Calculated properties

intermetallic LaAgAu$_{3}$ (Imm2) / PET-OMat-S (machine-learned potential) (remark: doubtful: the cell and its end members may not have kept one structure) / energy of mixing from LaAu4 and LaAg4 in the I4/mmm structure -24.11 meV/atom